{"compound": "BiSbTe2O7", "space_group": "C2", "method": "PBEsol", "remark": "doubtful: the cell and its end members may not have kept one structure", "mixing enthalpy with respect to C2/m Bi2Te2O7 and C2/m Sb2Te2O7 [meV/atom]": -5.746}